| Crystal | Symmetry | Functional | Remark | Result |
|---|---|---|---|---|
| AlGeTe3 | P-31m | r2SCAN+rVV10 | - | electron effective mass for density of states calculations 0.74 mₑ; effective conduction band density of states (300 K) 1.6e+19 per cm³; splitting between the lowest and second-lowest conduction bands 0.05 eV; effective mass (holes) 0.52 mₑ; m$_{dh}$* 4.6 mₑ; effective DOS N$_v$ (T = 300 K) 2.5e+20 per cm³ |
| Cu$_2$ZnSiS$_4$(010)/RbTbSe$_2$(0001) heterostructure | - | r2SCAN+rVV10 with HSE06 band edges | 4f levels left out | barrier height for holes going from Cu$_2$ZnSiS$_4$ to RbTbSe$_2$ -2.58 eV; barrier height for electrons going from RbTbSe$_2$ to Cu$_2$ZnSiS$_4$ -2.41 eV |